Simulation summary

Q: What does HSE06 + SOC give for the Hg0.25Mg0.75S0.875Te0.125–GaAs0.25P0.375Sb0.375 heterointerface, pseudomorphic on InP(110)?
A: The barrier height for holes going from the first layer to the second layer is -1.44 eV, the calculated Eg(first layer) is 2.18 eV and the calculated Eg(second layer) is 0.711 eV.

Q: What does HSE06 + SOC give for the GaSb–InP0.3125Sb0.6875 heterointerface, pseudomorphic on InP0.3125Sb0.6875(001)?
A: The barrier height for holes going from the first layer to the second layer is 0.245 eV and the calculated Eg(first layer) is 0.097 eV.

Task: estimate the HSE06 + SOC result for the In0.5625Al0.4375As–Zn0.5625Cd0.4375Se heterointerface, pseudomorphic on InP(110).
Answer: barrier height for holes going from the first layer to the second layer 0.734 eV, calculated Eg(first layer) 1.299 eV and calculated Eg(second layer) 1.759 eV

Task: estimate the HSE06 + SOC result for the ZnTe–Al0.0625Ga0.9375Sb heterointerface, pseudomorphic on InAs(110).
Answer: barrier height for holes going from the first layer to the second layer -0.795 eV, calculated Eg(first layer) 1.990 eV and calculated Eg(second layer) 0.665 eV

Q: What does HSE06 + SOC give for In0.125Ga0.875N/In0.125Al0.25Ga0.625N on GaN(0001) (remark: this method failed a lab check: barrier for holes)?
A: The barrier height for holes going from the first layer to the second layer is 0.196 eV.